compound & symmetry & system & theory & remark & result \\
\hline
O3-NaCoO2 & R-3m & (10-17) surface, no spin & r²SCAN+rVV10 & - & surface energy 1.53 J/m² \\
Cs$_3$SrNp$_2$O$_9$ & P-3m1 & - & r2SCAN & - & magnetic moment 0.00 μB per atom \\
perovskite MnSnO$_3$ & Pnma & - & r²SCAN+U & - & Pugh's ratio B/G 2.18; longitudinal sound velocity v$_L$ 6.77 km/s; transverse sound velocity 3.61 km/s; mean acoustic wave velocity 4.03 km/s; Debye temperature T$_D$ 532 K; κ$_{min}$ 1.5 W/(m K) \\
Rb3Y2PuO6 & C2/m & - & r²SCAN+U & - & mean net atomic charge of Rb from Bader analysis 0.80 e; mean net atomic charge of Y from Bader analysis 2.17 e; mean net atomic charge of Pu from Bader analysis 2.01 e; mean net atomic charge of O from Bader analysis -1.46 e \\
Co2TaTe2 & Pnma & - & r²SCAN+rVV10 & - & mean net atomic charge of Co from Bader analysis -0.36 e; mean net atomic charge of Ta from Bader analysis 1.32 e; mean net atomic charge of Te from Bader analysis -0.30 e \\
C$_2$H$_6$N$_4$O$_4$PRb & Fdd2 & absolute temperature 300 K & r²SCAN+rVV10 & - & lattice thermal conductivity κ$_L$ for 100 nm grains 0.99 W/(m K); lattice thermal diffusivity 0.56 mm²/s; constant-volume heat capacity 1.89 MJ/(m³ K) \\
Sc$_2$Pd$_3$Au$_4$ & C2/m & - & PBEsol & - & density of states within about 0.2 eV of the Fermi energy 0.496 states/eV per atom \\
larnite (Ca$_2$SiO$_4$) & - & - & r2SCAN & - & slope of the CB edge energy vs. temperature at T = 300 K in a fixed cell -0.48 meV/K; zero-point renormalization of the conduction band minimum at fixed lattice parameters -250 meV; CB edge energy shift ΔE$_c$ at 300 K excluding lattice expansion -327 meV \\
CaHg$_3$F$_8$ & Pm-3m & - & PET-MAD-S 1.6 (machine-learned potential) & - & incompressibility 98 GPa \\
Sc$_2$AgIn & P4/mmm & - & r2SCAN & - & V$_{zz}$ at the Sc nucleus -0.24 ×10²¹ V/m²; quadrupole asymmetry parameter for scandium 0.26; magnitude of C$_Q$(Sc) 1.28 MHz; highest NQR transition frequency for Sc 0.273 MHz; V$_{zz}$ at the Ag nucleus -1.72 ×10²¹ V/m²; quadrupole asymmetry parameter for silver 0.00 \\
TiW$_7$ & Im-3m & - & r2SCAN & - & pressure shift rate of the highest-frequency vibrational mode 1.7 cm-1/GPa; mode gamma of the highest-energy phonon 1.56; smallest Gruneisen parameter of phonon modes at 50 cm-1 and above 1.0; bulk modulus of elasticity 289 GPa \\
CaLaPdAg & F-43m & - & r2SCAN & - & volume-specific absorption cross-section σ$_{abs}$/V of a small sphere in H₂O (400–700 nm) 25 μm²/μm³; volume-specific absorption cross-section σ$_{abs}$/V of a small sphere in H₂O (700–1350 nm) 11 μm²/μm³ \\
TiNbMn$_2$ & P4/mmm & - & r2SCAN & - & V$_{zz}$ at the Ti nucleus 0.02 ×10²¹ V/m²; V$_{zz}$ at the Nb nucleus -0.14 ×10²¹ V/m²; quadrupole asymmetry parameter for niobium 0.00; magnitude of C$_Q$(Nb) 1.08 MHz; highest NQR transition frequency for Nb 0.181 MHz; V$_{zz}$ at the Mn nucleus -0.44 ×10²¹ V/m² \\
LiLaSb$_2$ & P4/nmm & - & r²SCAN+rVV10 & - & absorptive part of the interband relative permittivity at 3 eV 14; absorptive part of the interband relative permittivity at 5 eV 8.2 \\
RuRh$_2$Pt & P4/mmm & - & r2SCAN & - & formation energy from the elements -0.04 eV/atom \\
ZrSnS3 & Pnma & Sn vacancy, in the growth that favours it most & r²SCAN+rVV10 with HSE06 band edges & further charges may be stable & formation energy (charge +2, Fermi level at VBM) 1.42 eV; formation energy (charge 0, Fermi level at VBM) 1.81 eV; formation energy (charge -1, Fermi level at VBM) 2.68 eV; formation energy (charge -2, Fermi level at VBM) 2.76 eV \\
Y$_2$CuGa$_2$ & C2/m & - & r2SCAN & - & incompressibility 80 GPa \\
inverse spinel NiGa$_2$O$_4$(011) surface & Imma & a half-occupied layer of Ni$_2$Ga termination above O & r²SCAN+U & - & sphere-integrated magnetisation of the outermost nickel atoms 1.58 μB \\
C13H17ClN2O3S & P-1 & - & HSE06 & - & calculated band gap E$_g$ 3.11 eV \\
PrCdGa & P-62m & - & r2SCAN & - & L* (CIELAB colour) 81; redness (a*) -2; CIE b* 1; C* value in CIELAB color space 3 \\
P63/mmc Ti3AlC2(0001) on Fm-3m CdF2(110) & - & - & r²SCAN+rVV10 & this method failed a lab check: work of separation & W$_{sep}$ 3.71 J/m² \\
Sc$_4$Pd$_7$Ge$_6$ & Im-3m & - & r2SCAN & - & ε′(633 nm) -4.9; ε″(633 nm) 16 \\
MnP-type PdSi & - & uniaxial strain ∥ [001]: -1.2% & HSE06 & - & lowest zone-center optical phonon frequency (negative if imaginary) 91.76 cm^-1 \\
Ca$_2$RhGe$_2$ & C2/m & - & r2SCAN & - & Rh 4d PDOS per atom integrated over occupied states 8.5; occupied Rh 4d band center relative to the Fermi level -2.57 eV; Ge 4s PDOS per atom integrated over occupied states 1.6; occupied Ge 4s band center relative to the Fermi level -8.51 eV; Ge 4p PDOS per atom integrated over occupied states 3.4; occupied Ge 4p band center relative to the Fermi level -2.43 eV \\
SbGa$_4$As$_5$ & R3m & - & r²SCAN+SOC & - & calculated band gap E$_g$ 0.00 eV \\
TlNpSe$_2$F & P2$_1$/m & - & r²SCAN+rVV10 & - & mean net atomic charge of Tl from Bader analysis 0.68 e; mean net atomic charge of Np from Bader analysis 2.07 e; mean net atomic charge of Se from Bader analysis -1.01 e; mean net atomic charge of F from Bader analysis -0.73 e \\
6H-Ba$_3$LuIr$_2$O$_9$ & - & - & r2SCAN & - & avg. Bader vol. (Ba) 22.3 Å³; avg. Bader vol. (Lu) 11.1 Å³; avg. Bader vol. (Ir) 11.2 Å³; avg. Bader vol. (O) 12.6 Å³ \\
Sr$_2$Pt$_4$Al$_3$ & Cmce & - & r2SCAN & - & hyperbolic bandwidth 0.00 eV; average interband ε₂ between 800 and 2500 nm 44 \\
Hf2ZrGe2 & P4/mbm & - & r2SCAN & - & volume per atom 19.0 A^3/atom \\
Ti$_3$Rh$_3$Ga$_2$ & R3m & - & r2SCAN & - & Ti 3d PDOS at E$_F$ (states/eV/Ti atom) 0.18; Rh 4d PDOS at E$_F$ (states/eV/Rh atom) 0.15; Ga 4s PDOS at E$_F$ (states/eV/Ga atom) 0.003; Ga 4p PDOS at E$_F$ (states/eV/Ga atom) 0.070 \\
CaCoH3 & Pm-3m & - & r2SCAN & - & critical temperature for antiferromagnetic order 470 K; mean-field transition temperature T$_{MF}$ 729 K; θ$_{CW}$ -1060 K; width of the magnon spectrum 239 meV; max. magnon speed 70 km/s \\
Mn$_2$Nb$_3$VO$_{12}$ & Pc & - & r²SCAN+U & - & electron mass 2° off the [10−1] direction 4.3 mₑ; electron mass 10° off the [101] direction 14 mₑ \\